Al3AsP2 [P3m1] by DFT-PBEsol -> unit cell volume (Z = 1) 127.5 Å³
Rh-Ni compound RhNi₄ [I4/mmm, #139] by MACE-MPA-0 (machine-learned potential) -> unit cell volume (Z = 2) 117.0 Å³
cesium lithium rhodium chloride Cs₂LiRhCl₆ [Fm3̄m, #225] by r2SCAN+rVV10 -> unit cell volume 1000 Å³, number of formula units Z 4, volume per atom 25.00 Å³
TiW2O8 [P-3m1] by rev-vdW-DF2 -> unit cell volume (Z = 1) 168.7 Å³, volume per atom 15.34 Å³
Ba-Al compound Ba₂Al [C2/m, #12] by r2SCAN+rVV10 -> unit cell volume (12 atoms) 563.4 Å³
Ag₂CuAsS₄ [I4̄, #82] by r2SCAN+rVV10 -> unit cell volume 330.2 Å³, number of formula units Z 2
Co-Cu-In-Bi compound Co₃CuInBi [P3m1, #156] by AM05 -> unit cell volume (6 atoms) 83.30 Å³
tin silicide SnSi₇ [P4̄3m, #215] by MS2 -> unit cell volume 172.8 Å³, number of formula units Z 1
Na-Au-Bi compound Na₂AuBi [Cmcm, #63] by DFT-r2SCAN -> unit cell volume 425.6 Å³, number of atoms in the cell 16
ordered PtHg₀.₅Zn₀.₅ [P4/mmm, #123] by DFT-PBE -> unit cell volume 65.28 Å³, number of atoms in the cell 4, volume per atom 16.32 Å³
Co2NiSn2 [R3m] by DFT-r2SCAN -> unit cell volume (hexagonal axes, Z = 3) 214.4 Å³
Mg-Ta-Rh compound Mg₄TaRh₅ [P4/mmm, #123] by DFT-r2SCAN -> unit cell volume 151.3 Å³, number of atoms in the cell 10, volume per atom 15.13 Å³
Pd7CuAs2 [I4/mmm] by DFT-PBEsol -> unit cell volume 306.7 Å³, number of atoms in the cell 20
Li3AlGa2O6 [C2/m] by MACE-MPA-0 (machine-learned potential) -> unit cell volume 201.4 Å³, number of formula units Z 2
calcium nickel cobalt oxide CaNiCo₂O₆ [Cmcm, #63] by DFT-r2SCAN -> unit cell volume 441.2 Å³, number of formula units Z 4, volume per atom 11.03 Å³
Pb₂PoSe [R3̄m, #166] by r2SCAN+rVV10 -> unit cell volume (hexagonal axes) 388.9 Å³, number of formula units Z 3
rhenium telluride ReTe₂ [Pa3̄, #205] by MACE-MPA-0 (machine-learned potential) -> unit cell volume (12 atoms) 278.8 Å³
RaFeCl4 [I4122] by r2SCAN+U+rVV10 -> unit cell volume (24 atoms) 810.2 Å³
sodium palladium hydride NaPdH [P4/mmm, #123] by DFT-r2SCAN -> unit cell volume (3 atoms) 37.32 Å³
beta-NaS [P6₃/mmc, #194] by CHGNet 0.3.0 (machine-learned potential) -> unit cell volume (8 atoms) 185.0 Å³
silver indium sulfide AgInS₂ [R3̄m, #166] by PET-OMAD-S (machine-learned potential) -> unit cell volume (hexagonal axes) 229.8 Å³, number of atoms in the cell 12
scandium aluminum iridium oxide Sc₁₇AlIr₆O₃₆ [P1, #1] by r2SCANh -> unit cell volume 690.6 Å³, number of formula units Z 1
sodium ruthenium oxide NaRuO₂ [Fd3̄m, #227] by SCAN -> unit cell volume (64 atoms) 675.2 Å³
TaPt2 [Immm] by PET-MAD-S 1.6 (machine-learned potential) -> unit cell volume (6 atoms) 94.93 Å³
Ta-Ru-Cu compound Ta₈Ru₃Cu₅ [P4mm, #99] by DFT-PBEsol -> unit cell volume 240.7 Å³, number of formula units Z 1
strontium copper germanide Sr₃Cu₄Ge₄ [Immm, #71] by r2SCAN+rVV10 -> unit cell volume 452.5 Å³, number of atoms in the cell 22, volume per atom 20.57 Å³
strontium silver arsenide Sr₂AgAs [Fm3̄m, #225] by DFT-r2SCAN -> unit cell volume 449.9 Å³, number of formula units Z 4, volume per atom 28.12 Å³
scandium aluminum indium nitride Sc₆AlIn₃N₁₀ [Amm2, #38] by DFT-PBE -> unit cell volume 470.8 Å³, number of formula units Z 2
Zr-Ru compound Zr₄Ru [I4/m, #87] by PET-OMAD-S (machine-learned potential) -> unit cell volume 199.5 Å³, number of formula units Z 2
Hf2FePd9 [P-3m1] by MACE-MPA-0 (machine-learned potential) (remark: not the ground state) -> unit cell volume (Z = 1) 190.1 Å³, volume per atom 15.84 Å³
KIn2 [Imma] by DFT-HSE06 -> unit cell volume 388.9 Å³, number of formula units Z 4
Li-Ti-In compound LiTiIn₄ [Pmmm, #47] by DFT-r2SCAN -> unit cell volume 130.4 Å³, number of atoms in the cell 6